First-principles data

| compound | symmetry | functional | result |
|---|---|---|---|
| Ba2CoF6 | No. 64 | r2SCAN+U | rms vibrational amplitude of F in the a direction at 298 K 0.122 Å; root mean square displacement (RMSD) of F along the crystallographic b axis at 298 K 0.117 Å; root-mean-square displacement of fluorine along the c axis at 298 K 0.114 Å |
| WMoTe2Se2 | P-6m2 | r2SCAN+rVV10 | root-mean-square displacement of selenium along the c axis at 298 K 0.073 Å; 298 K rms displacement ⟨u_⊥c²⟩^(1/2) of selenium atoms 0.078 Å |
| SnIrSe | No. 14 | r²SCAN | rms vibrational amplitude of Se in the a direction at 298 K 0.064 Å; root mean square displacement (RMSD) of Se along the crystallographic b axis at 298 K 0.062 Å; root-mean-square displacement of selenium along the c axis at 298 K 0.063 Å |
| MnFe3O5 | No. 63 | r2SCAN+U | rms vibrational amplitude of Mn in the a direction at 298 K 0.078 Å; root mean square displacement (RMSD) of Mn along the crystallographic b axis at 298 K 0.081 Å; root-mean-square displacement of manganese along the c axis at 298 K 0.105 Å; rms vibrational amplitude of Fe in the a direction at 298 K 0.068 Å; root mean square displacement (RMSD) of Fe along the crystallographic b axis at 298 K 0.071 Å; root-mean-square displacement of iron along the c axis at 298 K 0.071 Å |
| Sr2BN2F | No. 62 | r²SCAN | rms vibrational amplitude of N in the a direction at 298 K 0.108 Å; root mean square displacement (RMSD) of N along the crystallographic b axis at 298 K 0.119 Å; root-mean-square displacement of nitrogen along the c axis at 298 K 0.106 Å; rms vibrational amplitude of F in the a direction at 298 K 0.107 Å; root mean square displacement (RMSD) of F along the crystallographic b axis at 298 K 0.108 Å; root-mean-square displacement of fluorine along the c axis at 298 K 0.110 Å |
| Ca2CoF6 | No. 14 | r2SCAN+U | rms vibrational amplitude of Ca in the a direction at 298 K 0.096 Å; root mean square displacement (RMSD) of Ca along the crystallographic b axis at 298 K 0.088 Å; root-mean-square displacement of calcium along the c axis at 298 K 0.109 Å; rms vibrational amplitude of Co in the a direction at 298 K 0.090 Å; root mean square displacement (RMSD) of Co along the crystallographic b axis at 298 K 0.101 Å; root-mean-square displacement of cobalt along the c axis at 298 K 0.098 Å |
| CaSnV2O8 | No. 12 | r²SCAN | rms vibrational amplitude of V in the a direction at 298 K 0.084 Å; root mean square displacement (RMSD) of V along the crystallographic b axis at 298 K 0.070 Å; root-mean-square displacement of vanadium along the c axis at 298 K 0.082 Å; rms vibrational amplitude of O in the a direction at 298 K 0.111 Å; root mean square displacement (RMSD) of O along the crystallographic b axis at 298 K 0.103 Å; root-mean-square displacement of oxygen along the c axis at 298 K 0.102 Å |
| SrGaAlTe4 | No. 125 | r2SCAN+rVV10 | root-mean-square displacement of strontium along the c axis at 298 K 0.149 Å; 298 K rms displacement ⟨u_⊥c²⟩^(1/2) of strontium atoms 0.124 Å; root-mean-square displacement of gallium along the c axis at 298 K 0.098 Å; 298 K rms displacement ⟨u_⊥c²⟩^(1/2) of gallium atoms 0.121 Å; root-mean-square displacement of aluminum along the c axis at 298 K 0.094 Å; 298 K rms displacement ⟨u_⊥c²⟩^(1/2) of aluminum atoms 0.122 Å |
| SrCa4Se5 | No. 12 | r2SCAN+rVV10 | rms vibrational amplitude of Sr in the a direction at 298 K 0.091 Å; root mean square displacement (RMSD) of Sr along the crystallographic b axis at 298 K 0.089 Å; root-mean-square displacement of strontium along the c axis at 298 K 0.091 Å; rms vibrational amplitude of Ca in the a direction at 298 K 0.095 Å; root mean square displacement (RMSD) of Ca along the crystallographic b axis at 298 K 0.095 Å; root-mean-square displacement of calcium along the c axis at 298 K 0.096 Å |
| MgPt3O6 | No. 65 | r²SCAN | rms vibrational amplitude of Mg in the a direction at 298 K 0.110 Å; root mean square displacement (RMSD) of Mg along the crystallographic b axis at 298 K 0.083 Å; root-mean-square displacement of magnesium along the c axis at 298 K 0.072 Å; rms vibrational amplitude of Pt in the a direction at 298 K 0.048 Å; root mean square displacement (RMSD) of Pt along the crystallographic b axis at 298 K 0.050 Å; root-mean-square displacement of platinum along the c axis at 298 K 0.052 Å |
| BaB2S4 | No. 14 | r²SCAN | rms vibrational amplitude of Ba in the a direction at 298 K 0.111 Å; root mean square displacement (RMSD) of Ba along the crystallographic b axis at 298 K 0.109 Å; root-mean-square displacement of barium along the c axis at 298 K 0.118 Å; rms vibrational amplitude of B in the a direction at 298 K 0.098 Å; root mean square displacement (RMSD) of B along the crystallographic b axis at 298 K 0.086 Å; root-mean-square displacement of boron along the c axis at 298 K 0.088 Å |
| Bi7O5F11 | No. 5 | r²SCAN | rms vibrational amplitude of Bi in the a direction at 298 K 0.089 Å; root mean square displacement (RMSD) of Bi along the crystallographic b axis at 298 K 0.092 Å; root-mean-square displacement of bismuth along the c axis at 298 K 0.088 Å; rms vibrational amplitude of O in the a direction at 298 K 0.102 Å; root mean square displacement (RMSD) of O along the crystallographic b axis at 298 K 0.109 Å; root-mean-square displacement of oxygen along the c axis at 298 K 0.082 Å |
| 6H-BaTcO3 | - | r²SCAN | root-mean-square displacement of barium along the c axis at 298 K 0.083 Å; 298 K rms displacement ⟨u_⊥c²⟩^(1/2) of barium atoms 0.076 Å; root-mean-square displacement of technetium along the c axis at 298 K 0.055 Å; 298 K rms displacement ⟨u_⊥c²⟩^(1/2) of technetium atoms 0.054 Å; root-mean-square displacement of oxygen along the c axis at 298 K 0.081 Å; 298 K rms displacement ⟨u_⊥c²⟩^(1/2) of oxygen atoms 0.082 Å |
| CsK2Sc(PO4)2 | No. 164 | r²SCAN | root-mean-square displacement of cesium along the c axis at 298 K 0.102 Å; 298 K rms displacement ⟨u_⊥c²⟩^(1/2) of cesium atoms 0.123 Å; root-mean-square displacement of potassium along the c axis at 298 K 0.161 Å; 298 K rms displacement ⟨u_⊥c²⟩^(1/2) of potassium atoms 0.105 Å; root-mean-square displacement of scandium along the c axis at 298 K 0.087 Å; 298 K rms displacement ⟨u_⊥c²⟩^(1/2) of scandium atoms 0.067 Å |
| Pb(SCN)2 | C2/c | r2SCAN+rVV10 | rms vibrational amplitude of N in the a direction at 298 K 0.164 Å; root mean square displacement (RMSD) of N along the crystallographic b axis at 298 K 0.152 Å; root-mean-square displacement of nitrogen along the c axis at 298 K 0.138 Å; rms vibrational amplitude of S in the a direction at 298 K 0.133 Å; root mean square displacement (RMSD) of S along the crystallographic b axis at 298 K 0.155 Å; root-mean-square displacement of sulfur along the c axis at 298 K 0.213 Å |
| LiUNbO6 | No. 14 | r²SCAN | rms vibrational amplitude of Li in the a direction at 298 K 0.140 Å; root mean square displacement (RMSD) of Li along the crystallographic b axis at 298 K 0.135 Å; root-mean-square displacement of lithium along the c axis at 298 K 0.152 Å; rms vibrational amplitude of U in the a direction at 298 K 0.069 Å; root mean square displacement (RMSD) of U along the crystallographic b axis at 298 K 0.059 Å; root-mean-square displacement of uranium along the c axis at 298 K 0.060 Å |
| BaIn(BO3)F2 | No. 176 | r²SCAN | root-mean-square displacement of oxygen along the c axis at 298 K 0.130 Å; 298 K rms displacement ⟨u_⊥c²⟩^(1/2) of oxygen atoms 0.090 Å; root-mean-square displacement of fluorine along the c axis at 298 K 0.094 Å; 298 K rms displacement ⟨u_⊥c²⟩^(1/2) of fluorine atoms 0.149 Å |
| Cs2CaThTe4 | No. 10 | r2SCAN+rVV10 | rms vibrational amplitude of Th in the a direction at 298 K 0.104 Å; root mean square displacement (RMSD) of Th along the crystallographic b axis at 298 K 0.093 Å; root-mean-square displacement of thorium along the c axis at 298 K 0.106 Å; rms vibrational amplitude of Te in the a direction at 298 K 0.117 Å; root mean square displacement (RMSD) of Te along the crystallographic b axis at 298 K 0.115 Å; root-mean-square displacement of tellurium along the c axis at 298 K 0.114 Å |
| K2CdSn | No. 63 | r²SCAN | rms vibrational amplitude of K in the a direction at 298 K 0.191 Å; root mean square displacement (RMSD) of K along the crystallographic b axis at 298 K 0.197 Å; root-mean-square displacement of potassium along the c axis at 298 K 0.188 Å; rms vibrational amplitude of Cd in the a direction at 298 K 0.193 Å; root mean square displacement (RMSD) of Cd along the crystallographic b axis at 298 K 0.152 Å; root-mean-square displacement of cadmium along the c axis at 298 K 0.156 Å |
| RbY(SeO3)2 | No. 62 | r²SCAN | rms vibrational amplitude of Rb in the a direction at 298 K 0.132 Å; root mean square displacement (RMSD) of Rb along the crystallographic b axis at 298 K 0.119 Å; root-mean-square displacement of rubidium along the c axis at 298 K 0.149 Å; rms vibrational amplitude of Y in the a direction at 298 K 0.113 Å; root mean square displacement (RMSD) of Y along the crystallographic b axis at 298 K 0.085 Å; root-mean-square displacement of yttrium along the c axis at 298 K 0.109 Å |
| orthorhombic NdMnO3 | - | r2SCAN+U | rms vibrational amplitude of Nd in the a direction at 298 K 0.073 Å; root mean square displacement (RMSD) of Nd along the crystallographic b axis at 298 K 0.066 Å; root-mean-square displacement of neodymium along the c axis at 298 K 0.068 Å; rms vibrational amplitude of Mn in the a direction at 298 K 0.074 Å; root mean square displacement (RMSD) of Mn along the crystallographic b axis at 298 K 0.059 Å; root-mean-square displacement of manganese along the c axis at 298 K 0.059 Å |
| Cs2AgCl3 | No. 62 | r2SCAN+rVV10 | rms vibrational amplitude of Cs in the a direction at 298 K 0.161 Å; root mean square displacement (RMSD) of Cs along the crystallographic b axis at 298 K 0.169 Å; root-mean-square displacement of cesium along the c axis at 298 K 0.163 Å; rms vibrational amplitude of Ag in the a direction at 298 K 0.189 Å; root mean square displacement (RMSD) of Ag along the crystallographic b axis at 298 K 0.188 Å; root-mean-square displacement of silver along the c axis at 298 K 0.180 Å |
| BaGa4Sb2O12 | I4/m | r²SCAN | root-mean-square displacement of oxygen along the c axis at 298 K 0.066 Å; 298 K rms displacement ⟨u_⊥c²⟩^(1/2) of oxygen atoms 0.078 Å |
| ZrAl3-type MgPd3 | - | r²SCAN | root-mean-square displacement of magnesium along the c axis at 298 K 0.093 Å; 298 K rms displacement ⟨u_⊥c²⟩^(1/2) of magnesium atoms 0.092 Å; root-mean-square displacement of palladium along the c axis at 298 K 0.082 Å; 298 K rms displacement ⟨u_⊥c²⟩^(1/2) of palladium atoms 0.082 Å |